Within MACE-MPA-0 (machine-learned potential), Ba1 Ge2 Ir1 Ru1 (F222, #22) is found to have a unit-cell volume (Z = 4) of 436.3 Å³ and a volume per atom of 21.81 Å³.

Within r2SCAN, C3 S3 Ti2 Zr4 (C2/c, #15) is found to have a volume of the unit cell of 698.9 Å³ and a number of atoms in the cell of 48.

Ba1 Hf4 O12 Sr3 (Amm2, #38) was studied in MACE-MPA-0 (machine-learned potential), where its conventional cell volume equals 566.9 Å³, its number of formula units Z equals 2 and its volume per atom equals 14.17 Å³.

Ba2Ag2Au4Al (I4/mmm) was studied in r2SCAN, where its cell volume equals 437.9 Å³ and its number of atoms in the cell equals 18.

Within PET-OMAD-S (machine-learned potential), Au4 Cs1 Se3 (P4/mmm, #123) is found to have a cell volume (Z = 1) of 190.6 Å³.

B4NP2As (Pm) was studied in PBEsol, where its volume of the conventional unit cell (8 atoms) equals 83.84 Å³.

Au2 Si2 Y1 (P4/nmm, #129) was studied in r2SCAN, where its volume of the conventional unit cell equals 185.7 Å³, its number of atoms in the cell equals 10 and its volume per atom equals 18.57 Å³.

Within r2SCAN, Ir2 Tc1 W1 (Cmcm, #63) is found to have a unit cell volume of 231.2 Å³ and a number of atoms in the cell of 16.

BaTaO3 (Pm-3m) was studied in PBEsol, where its volume of the conventional unit cell (5 atoms) equals 67.45 Å³.

Hf2SnS6 (P-1) was studied in rev-vdW-DF2, where its volume of the conventional unit cell equals 204.2 Å³ and its number of atoms in the cell equals 9.

Within r²SCAN+rVV10, Cu1 H2 N1 (P2₁/m, #11) is found to have a cell volume of 77.20 Å³ and a number of atoms in the cell of 8.

C2 Li2 (P6₃/mmc, #194) was studied in r²SCAN+rVV10, where its unit-cell volume (Z = 2) equals 97.04 Å³.